Calculated properties

Calculations on a silicon vacancy defect (Vac_Si) in ZnBeSi2As4 (I-4) (Wyckoff position 2b at (0, 0, 0.5), most favourable chemical potential limit for the defect) with r2SCAN with HSE06 band edges (remark: further charges may be stable) yield a formation energy (charge -4, Fermi level at VBM) of 7.84 eV. Calculations on Sr vacancy in Sr2ZnO3 (Pnma) (site 4c at 0.22 0.25 0.95, in the growth that favours it most) with r2SCAN with HSE06 band edges yield a formation energy (charge +2, Fermi level at VBM) of 3.32 eV, a formation energy (charge +1, Fermi level at VBM) of 3.63 eV, a formation energy (charge -1, Fermi level at VBM) of 4.36 eV and a formation energy (charge -2, Fermi level at VBM) of 5.59 eV. Calculations on P on N's site in wurtzite AlN (P63mc) (in the growth that favours it most) with r2SCAN with HSE06 band edges yield a formation energy (charge -2, Fermi level at VBM) of 14.83 eV. With r2SCAN with HSE06 band edges, we obtain for Sb on Ge's site in Cu2CdGeSe4 (Pmn21) (in the growth that favours it most) a formation energy (charge +1, Fermi level at VBM) of 0.56 eV, a formation energy (charge 0, Fermi level at VBM) of 1.20 eV and a formation energy (charge -1, Fermi level at VBM) of 2.24 eV. With r2SCAN with HSE06 band edges, we obtain for a lanthanum vacancy defect (Vac_La) in H-type lanthanum pyrosilicate (most favourable growth environment for this defect, position 2i, (x, y, z) = (0.24, 0.72, 0.35)) (remark: further charges may be stable) a formation energy (charge +1, Fermi level at VBM) of 4.84 eV, a formation energy (charge 0, Fermi level at VBM) of 6.29 eV, a formation energy (charge -1, Fermi level at VBM) of 8.31 eV, a formation energy (charge -2, Fermi level at VBM) of 8.88 eV and a formation energy (charge -3, Fermi level at VBM) of 10.98 eV. With r2SCAN with HSE06 band edges, we obtain for interstitial Be in LiBeP (P4/nmm) (in the growth that favours it most) (remark: further charges may be stable) a formation energy (charge +2, Fermi level at VBM) of 0.89 eV, a formation energy (charge +1, Fermi level at VBM) of 2.28 eV, a formation energy (charge 0, Fermi level at VBM) of 3.86 eV, a formation energy (charge -1, Fermi level at VBM) of 5.03 eV and a formation energy (charge -2, Fermi level at VBM) of 7.19 eV. With r2SCAN with HSE06 band edges, we obtain for magnesium on the copper site (Mg_Cu) in Cu2AgPS4 (I-42m) (growth conditions giving the lowest defect formation energy) (remark: further charges may be stable) a formation energy (charge +1, Fermi level at VBM) of -0.08 eV and a formation energy (charge -1, Fermi level at VBM) of 3.89 eV. Calculations on a niobium vacancy defect (Vac_Nb) in NbCu2AgSe4 (P-42m) (growth conditions giving the lowest defect formation energy) with r2SCAN+rVV10 with HSE06 band edges yield a formation energy (charge -4, Fermi level at VBM) of 9.71 eV. Calculations on fluorine on the sulfur site (F_S) in NiAgSbS3 (P212121) (4a site, fractional coordinates 0.16, 0.12, 0.91, growth limit where the defect forms most readily) with r2SCAN with HSE06 band edges yield a formation energy (charge +1, Fermi level at VBM) of 0.23 eV and a formation energy (charge -1, Fermi level at VBM) of 2.23 eV. Calculations on selenium on the phosphorus site (Se_P) in skutterudite Fe4CeP12 (growth conditions giving the lowest defect formation energy) with r2SCAN with HSE06 band edges yield a formation energy (charge +1, Fermi level at VBM) of 0.76 eV and a formation energy (charge 0, Fermi level at VBM) of 1.66 eV. With r2SCAN+rVV10 with HSE06 band edges, we obtain for a native cadmium interstitial (Cd_i) in ZnCd2Te3 (Cc) (growth conditions giving the lowest defect formation energy) (remark: further charges may be stable) a formation energy (charge +2, Fermi level at VBM) of -0.31 eV, a formation energy (charge +1, Fermi level at VBM) of 1.02 eV and a formation energy (charge 0, Fermi level at VBM) of 2.42 eV. With r2SCAN with HSE06 band edges, we obtain for a gallium vacancy defect (Vac_Ga) in GaZnCuSe3 (Cm) (growth conditions giving the lowest defect formation energy) (remark: further charges may be stable) a formation energy (charge -2, Fermi level at VBM) of 2.29 eV and a formation energy (charge -3, Fermi level at VBM) of 3.46 eV.